Formula  Space group  Functional  States at the Fermi level [per eV per atom]
Ti4AsN2  Cmcm  r²SCAN  0.46
Au1 C1 Ti2  #63  r²SCAN  0.66
Mg2 Pt5 Zr1  #139  r²SCAN  0.33
CsCuAm2Se4  Cmcm  r2SCAN+rVV10  0.62
Ga2 Si5 Y4  #10  r²SCAN  0.25
ZrRhPtIn  F-43m  r²SCAN  0.56
Al1 Mo1 V3  #2  r²SCAN  0.78
filled skutterudite NdOs4As12  -  r²SCAN  0.51
Hf3 N8 Ti1 Zr3  #166  r²SCAN  0.25
Sc3Zr3Al2  Pmmm  r²SCAN  0.84
Li1 O6 Pt1 Sr2  #14  r²SCAN  0.089
Co1 Ni2 Rh9  #123  r²SCAN  0.90
Ce2Ni7-type Th2Co7  -  r²SCAN  0.98
La1 P1 Pd2  #63  r²SCAN  0.66
Ag2 Hg1 Se3 Sn1 Te1  #8  r2SCAN+rVV10  0.005
Rb3Ag2PdCl9  P-3m1  r2SCAN+rVV10  0.17
Au5 Cu1  #12  r²SCAN  0.27
ordered InTe0.5Se0.5  #141  r2SCAN+rVV10  0.45
Co1 In1 Y4  #15  r²SCAN  0.75
Sc4Co3Zn  P4/mmm  r²SCAN  0.56
Ca2TiRh4As3  P-4m2  r²SCAN  0.48
Ga1 Hf1 Pd6  #123  r²SCAN  0.31
In9 Sc2 Sr1  #123  r²SCAN  0.50
La2 O2 Sc4 Sn3  #139  r²SCAN  0.33
C2 U1 W1  #62  r²SCAN  0.56
Ga3 Zn2  #164  r²SCAN  0.32
As2 Pd5 Sr1  #71  r²SCAN  0.67
Au1 Ga3 Hf3  #12  r²SCAN  0.60
alpha-Ta5Si3  #140  r²SCAN  0.42
Al2 Nb3 Ni6  #229  r²SCAN  0.82
As2 Cs3  #15  r2SCAN+rVV10  0.47
ordered Zr0.5Ti1.5Co  #63  r²SCAN  0.84